Simulation summary

According to DFT-r2SCAN, CuInRh2 (#123) has a permittivity at 633 nm (ε1) of -1.9 and a permittivity at 633 nm (ε2) of 20. At the r²SCAN (on a learned potential's structures, which DFT didn't relax again where its forces were small, with any size correction from that potential's own relaxations) level, thortveitite-type Ge2O7Sc2 (ion: Cu, by: interstitial, directions: 1) (remark: here with no correction for the supercell's size) shows a migration barrier for interstitial Cu along the easiest path of 0.56 eV. According to DFT-r2SCAN, C2CuNaO6 (#148) has a Curie temperature of 98 K, a mean field temperature of 190 K, a Curie Weiss temperature of 190 K, a magnon bandwidth of 73 meV, a spin wave stiffness of 52 meV Å² and an exchange stiffness of 0.41 pJ/m. At the r²SCAN+U level, Mg30NiO32Ti (#123) shows an energy above hull of 49 meV/atom and a density of 3.73 g/cm³. According to N12, Hg3MgSTe3 (#38) has a volume of 32.3 Å³ per atom. At the TASK level, CsTe4TlY2 (#187) (+2.4% biaxial strain in the (0001) plane) shows a calculated smallest direct gap of 2.921 eV. According to DFT-r2SCAN, BiNbO6Sr (#163) (remark: without LO-TO splitting) has a highest zone-center phonon frequency of 690 cm⁻¹. According to DFT-r2SCAN, Ca2FeSi2 (#12) has a states at the Fermi level per eV per atom of its element (Ca 3d) of 0.15, a states at the Fermi level per eV per atom of its element (Fe 3d) of 0.43 and a states at the Fermi level per eV per atom of its element (Si 3p) of 0.17. At the DFT-r2SCAN level, Nb2VB4 (Immm) shows an interband ε2 (0.5 eV) of 50, an interband ε2 (0.75 eV) of 36, an interband ε2 (1 eV) of 31, an interband ε2 (1.25 eV) of 25, an interband ε2 (1.5 eV) of 21 and an interband ε2 (2 eV) of 19. According to the study of a defect (r²SCAN, along one configuration coordinate), an Ag atom occupying a Mg lattice site (Ag_Mg) in BeMgP4Sn2 (#82) has a width of the defect's emission band at half its height, at 300 K of 0.21 eV and a defect's Huang-Rhys factor of 4.1. At the HSEsol level, AgAlS2 (P3m1) shows a calculated band gap of 2.84 eV. Measurements on AgAlS2 (chalcopyrite, I-42d) find a band gap of 3.13 eV. At the DFT-r2SCAN level, AuLiS (#70) shows a mean on site force constant (Li) of 28 N/m, a mean on site force constant (Au) of 116 N/m and a mean on site force constant (S) of 145 N/m. At the r²SCAN+rVV10 level, Dy3Ni6Ga2 (Im-3m) shows a density of 9.63 g/cm³, an energy above competing phases of -15 meV/atom and a states at Fermi level of 0.66 per eV per atom. According to HSE06+D3, Bi2Li6SrTe (#160) has a calculated least direct gap of 2.01 eV, a density of 5.51 g/cm³ and an energy above competing phases of 22 meV/atom. According to DFT-r2SCAN, La2CoCuAu (Cmcm) has a states at the Fermi level per eV per atom of its element (La 5d) of 1.03, a states at the Fermi level per eV per atom of its element (La 4f) of 0.098, a states at the Fermi level per eV per atom of its element (Co 3d) of 0.82, a states at the Fermi level per eV per atom of its element (Cu 3d) of 0.085 and a states at the Fermi level per eV per atom of its element (Au 5d) of 0.060. According to a learned potential, a-Si24.1Al7.9Ta5.6O38.7N23.7 has a density of 3.686 g/cm³, a number density of 77.559 atoms/nm³ and a mean coordination of the cations of 4.208. According to DFT-r2SCAN, AgAuTa (#129) has a shear modulus of 29.6 GPa, a Young's modulus of 83.4 GPa, a Poisson ratio of 0.41, a density of 15.4 g/cm³, a hydrostatic bulk modulus of 153 GPa and a universal anisotropy index of 12. At the r²SCAN+U level, CuFeF6 (R-3) (remark: without LO-TO splitting) shows a highest zone-center phonon frequency of 581 cm⁻¹. According to DFT-PBEsol, Cd4HgTe5 (R3m) has a hole mass (harmonic mean over directions) of 0.081 m_e. According to r²SCAN+rVV10, InTaS2 (P63/mmc) has an interband ε2 (3 eV) of 11 and an interband ε2 (5 eV) of 13. At the DFT-r2SCAN level, Co14Ga3Y2 (#160) shows a states at the Fermi level of 0.69 per eV per atom. At the r²SCAN+rVV10 level, BiCa2Sb2 (#127) shows a quadrupole coupling size (Bi) of 694 MHz, a highest NQR line (Bi) of 116 MHz, a field gradient Vzz (Sb) of 23.0 ×10²¹ V/m², a field gradient's asymmetry (Sb) of 0.22, a quadrupole coupling size (Sb) of 302 MHz and a highest NQR line (Sb) of 89.7 MHz. According to DFT-r2SCAN, Na2Sn2S3 (I213) has a formation energy of -0.84 eV per atom. According to DFT-r2SCAN, La2NiP4Pt3 (#115) has a quadrupole coupling size (Ni) of 1.99 MHz and a highest NQR line (Ni) of 0.997 MHz.